Calculated properties

## Al3B3P4As2 [P3m1]
PET-OMAD-S (machine-learned potential) results
unit cell volume: 197.8 Å³
number of atoms in the cell: 12

## InGa3PSb2As [Pmm2]
DFT-LDA results
unit-cell volume: 203.5 Å³
number of formula units Z: 1

## Sr4CaTe5 (strontium calcium telluride) [I4/mmm, No. 139]
r2SCAN+rVV10 results
unit cell volume: 721.4 Å³
number of formula units Z: 2

## Bi2OSCl2 [Pmc21, No. 26]
r2SCAN+rVV10 results
volume of the unit cell: 266.0 Å³
number of atoms in the cell: 12

## theta-Al2O3 [C2/m]
WC results
unit cell volume: 189.7 Å³
number of atoms in the cell: 20

## Cu2ZrPd intermetallic [P4/mmm, No. 123]
GGA-PBEsol results
cell volume: 59.05 Å³
number of formula units Z: 1
volume per atom: 14.76 Å³

## ZrBeC [P63/mmc]
r2SCAN meta-GGA results
unit-cell volume (Z = 4): 124.8 Å³

## cubic GeSe
CHGNet 0.3.0 (machine-learned potential) results
conventional cell volume: 181.7 Å³
number of atoms in the cell: 8
volume per atom: 22.72 Å³

## Ti3SiN [Cmcm, No. 63]
r2SCAN meta-GGA results
cell volume V: 260.2 Å³
number of formula units Z: 4

## scheelite-type NaO4I
GGA-PBEsol results
unit-cell volume (Z = 4): 337.1 Å³

## In2Ga2AlSb5 [R3m]
r2SCAN meta-GGA results
volume of the conventional unit cell (hexagonal axes): 945.2 Å³
number of atoms in the cell: 30

## Ir2ZnAl [P42/mmc]
MACE-MPA-0 (machine-learned potential) results
cell volume: 219.7 Å³
number of formula units Z: 4